{"formula": "Mg3Sr5", "sg": "P6_3/mcm", "xc": "DFT-r2SCAN", "D(E_F) [per eV per atom]": 0.84}
{"formula": "CuGa2S3Se", "sg": "P1", "xc": "DFT-r2SCAN", "elastic tensor component C24 [GPa]": 2.7, "elastic tensor component C25 [GPa]": 0.9, "elastic tensor component C26 [GPa]": 2.6, "elastic tensor component C34 [GPa]": -1.9, "elastic tensor component C35 [GPa]": -1.5, "elastic tensor component C36 [GPa]": 0.1}
{"formula": "α-Eu2Mo3O12", "xc": "DFT-r2SCAN", "calculated min. direct gap [eV]": 0.59}
{"formula": "Ca4Ag2Ga", "sg": "R-3m", "xc": "DFT-r2SCAN", "electric field gradient V_zz at Ag [×10²¹ V/m²]": -0.51, "EFG asymmetry (Ag)": 0.00, "electric field gradient V_zz at Ga [×10²¹ V/m²]": 1.28, "EFG asymmetry (Ga)": 0.00, "absolute value of the nuclear quadrupole coupling constant of gallium [MHz]": 5.29, "max. NQR freq. (Ga) [MHz]": 2.64}
{"formula": "CmRhIr", "sg": "Imma", "xc": "DFT-r2SCAN", "real part ε_1 of the complex permittivity for 633 nm light": -10, "imaginary dielectric function ε_2(633 nm)": 31}
{"formula": "HgU2I6", "sg": "P-31m", "xc": "r2SCAN+rVV10", "formation energy from the elements [eV/atom]": -1.0}
{"formula": "B1 HK", "case": "conduction electrons", "xc": "r2SCAN with spin–orbit coupling", "S at carrier concentration 1e+18 cm⁻³ and T = 900 K [μV/K]": -683, "S at carrier concentration 1e+19 cm⁻³ and T = 900 K [μV/K]": -485, "S at carrier concentration 1e+20 cm⁻³ and T = 900 K [μV/K]": -290, "S at carrier concentration 1e+21 cm⁻³ and T = 900 K [μV/K]": -118}
{"formula": "Rb2TbYO4", "sg": "P-3m1", "case": "Rb vacancy", "xc": "r2SCAN with HSE06 band edges", "remark": "further charges may be stable", "E_ZPL (electron capture, initial charge 0) [eV]": 4.49, "Franck–Condon relaxation energy on electron trapping by the 0 charge state [eV]": 0.96, "average phonon energy ⟨ħω⟩ for electron trapping at a defect of charge 0 [meV]": 45, "lower-bound estimate of the Huang–Rhys parameter S for electron trapping in charge state 0": 21.4, "classical CC-diagram barrier to nonradiative electron trapping by a defect of charge 0 [eV]": 3.25, "free-to-bound emission peak (radiative electron capture, initial q = 0) [eV]": 3.53}
{"formula": "amorphous tantalum bismuth titanium oxide (Ta0.5Bi0.34Ti0.16O2.08)", "xc": "r2SCAN+rVV10", "remark": "a learned potential made the glass", "harmonic lattice specific heat C_V at 100 K [J g⁻¹ K⁻¹]": 0.134, "harmonic lattice specific heat C_V at 150 K [J g⁻¹ K⁻¹]": 0.191, "harmonic lattice specific heat C_V at 200 K [J g⁻¹ K⁻¹]": 0.234, "harmonic lattice specific heat C_V at 250 K [J g⁻¹ K⁻¹]": 0.266, "harmonic lattice specific heat C_V at 300 K [J g⁻¹ K⁻¹]": 0.290, "harmonic lattice specific heat C_V at 400 K [J g⁻¹ K⁻¹]": 0.321}
{"formula": "Ag2F8RhTl", "sg": "P2/m", "xc": "r2SCAN with spin–orbit coupling", "valence-band spin splitting Δ_v [meV]": 0.00, "spin-splitting parameter α of the valence band [eV Å]": 0.00, "spin splitting Δ_CB [meV]": 0.00, "k-linear conduction-band spin-splitting coefficient [eV Å]": 0.00}
{"formula": "ClCsF3Sb", "sg": "I-42m", "xc": "DFT-r2SCAN", "energy above hull (E_hull) [meV atom⁻¹]": 0.0, "atomization energy per atom [eV/atom]": 3.65, "ρ [g/cc]": 4.02, "formation energy E_f calculated with spin–orbit coupling (SOC) [eV/atom]": -2.451, "lab value": "density = 3.98 g/cm³ (single crystal)"}
{"formula": "Ba2BiNbO6", "sg": "R-3", "case": "electrons", "xc": "HSE06 with spin–orbit coupling", "S at carrier concentration 1e+18 cm⁻³ and T = 600 K [μV/K]": -606, "S at carrier concentration 1e+19 cm⁻³ and T = 600 K [μV/K]": -409, "S at carrier concentration 1e+20 cm⁻³ and T = 600 K [μV/K]": -221, "S at carrier concentration 1e+21 cm⁻³ and T = 600 K [μV/K]": -86}
{"formula": "CaF8In2", "sg": "C2/m", "xc": "DFT-r2SCAN", "incompressibility [GPa]": 68}
{"formula": "HgRa2Sn", "sg": "Amm2", "xc": "DFT-HSE06", "calculated energy band gap [eV]": 0.0}
{"formula": "Bi4Nb5", "sg": "I4/m", "xc": "DFT-r2SCAN", "Drude plasma frequency [eV]": 2.54, "square root of the mean-square Fermi velocity [×10⁵ m/s]": 3.47, "product of electrical resistivity ρ and carrier mean free path λ [×10⁻¹⁶ Ω m²]": 27.7, "lowest plasma frequency ω_p [eV]": 2.53, "highest plasma frequency ω_p in any direction [eV]": 2.55, "resistivity–mean free path product along the best axis [×10⁻¹⁶ Ω m²]": 24.8}
{"formula": "CdGeTe4Tl2", "sg": "I-42m", "case": "p-type transport", "xc": "HSE06 with spin–orbit coupling", "S at carrier concentration 1e+18 cm⁻³ and T = 600 K [μV/K]": 469, "S at carrier concentration 1e+19 cm⁻³ and T = 600 K [μV/K]": 307, "S at carrier concentration 1e+20 cm⁻³ and T = 600 K [μV/K]": 129, "S at carrier concentration 1e+21 cm⁻³ and T = 600 K [μV/K]": 54}